DFT results

## LiCuO$_2$ [P2$_1$/c, monoclinic]
r²SCAN+U, harmonic results
vibrational entropy at 298 K by r2SCAN+U: 68.0 J/(mol K)
lowest phonon among the waves that double the cell (negative if imaginary) by r2SCAN+U: 84 cm⁻¹
ratio of the lowest phonon gap's upper edge to its lower (1 if there is no gap) by r2SCAN+U: 1.1
highest phonon at Γ without the LO shift by r2SCAN+U: 641 cm⁻¹
most imaginary phonon (negative, or 0 if there is none) by r2SCAN+U: 0 cm⁻¹
lowest optical phonon at Γ (negative if imaginary) by r2SCAN+U: 128 cm⁻¹